Compound	Symmetry	Method	Remark	Magnetic moment [μB per formula unit]
Ba5O4	Immm	r²SCAN+rVV10	-	0.00
K2RuO4	P-3m1	r2SCAN meta-GGA	-	0.00
ScMn2Ga5	I4/mmm	r2SCAN meta-GGA	-	0.00
Sc2CrMoN5	P2_1/c	r2SCAN meta-GGA	-	0.00
Ba9Sc2Si6O24	R-3	r2SCAN meta-GGA	-	0.00
AgCd3(CO3)4	C2	r2SCAN meta-GGA	-	1.0
AlB2-type niobium diboride	-	DFT (PBEsol)	-	0.00
CeBN2	R-3c	r2SCAN meta-GGA	-	1.0
Ni6AlGe	P4/mmm	r2SCAN meta-GGA	-	1.25
Ti5As3	Pnma	r²SCAN+rVV10	-	0.00
Zr6MnIn2	P-62m	r2SCAN meta-GGA	-	0.00
Sr4Cr3O10	I4/mmm	r2SCAN meta-GGA	-	0.00
La4GeN3	P2_1/m	r2SCAN meta-GGA	-	0.00
spinel cobalt rhodite	-	DFT (PBE)	other calculations of this phase find no net moment	3.00
RbCuSe	Cmcm	r²SCAN+rVV10	-	0.00
Ca2MnBr6	R-3	vdW-DF-C09	another spin order may be lower	5.00